Computed values

SmPtGa in Pnma, orthorhombic / r2SCAN (remark: 4f moments left out) / net moment 0.0 μB/atom
LaMnO4 in P21/c / r2SCAN+U / gap slope with pressure -4.4 meV/GPa / calculated gap slope with log volume 0.46 eV / calculated least direct gap slope with log volume 0.43 eV / log moment slope with log volume 0.14 / hydrostatic bulk modulus 103 GPa
K3CrH7 in Fmm2, orthorhombic / r2SCAN / energy above hull 29 meV/atom / cohesive energy 2.28 eV/atom / density 1.94 g/cm³
chalcopyrite zinc tin diarsenide in I-42d, tetragonal, (001)-plane biaxial strain: -1% / HSE06 (remark: without LO-TO splitting) / top optical phonon 241 cm-1
monoclinic As2Te3(001) on a rhombohedral RbLaO2(10-14) substrate / r2SCAN+rVV10 with HSE06 band edges / valence offset (film less substrate) 1.40 eV / conduction offset (film less substrate) -2.68 eV
CsNa2P in R-3m / HSE06 / calculated smallest direct gap 0.815 eV / hole mass (harmonic mean over directions) 0.420 m_e
dysprosium chromate(V) zircon / r2SCAN / energy of formation -2.9 eV/atom
Ti2VMo5 in I4/mmm, tetragonal / r2SCAN / reflectance (450 nm) 59 % / reflectance (550 nm) 61 % / reflectance (633 nm) 61 % / reflectance (650 nm) 61 %
CsKMg2As2 in P4mm / vdW-DF2 / volume 32 Å³/atom
orthorhombic YPdAl, (1 0 1) facet, terminated by YPd over Y / r2SCAN / work function 3.1 eV
TmNiBi in F-43m, cubic, T/K = 300 / r2SCAN / cubic forces at classical thermal displacements percent of harmonic 15 / four phonon percent of heat carrying phonons scattering 7 / tunnelling percent of conductivity 1
Ba2SrAg in P4mm, tetragonal / r2SCAN / nearest neighbours (Sr–Ag) 3.40 Å / nearest neighbours (Ba–Ag) 3.54 Å / nearest neighbours (Ba–Ba) 4.11 Å
ordered Ta1.5Nb0.5Co in Fmm2, orthorhombic / r2SCAN / states at the Fermi level 0.80 per eV per atom
MgAl2TiO6 in R3, rhombohedral, Li-for-Mg substitution / r2SCAN with HSE06 band edges (remark: further charges may be stable) / transition level above valence band (0/-1) 1.25 eV / transition level below conduction band (0/-1) 3.99 eV
YRu2IrB in P4/mmm, tetragonal / r2SCAN / field gradient's asymmetry (B) 0.00
Rb3Bi2NpS6 in C2/m, monoclinic / r2SCAN+rVV10 / net moment 0.0 μB/atom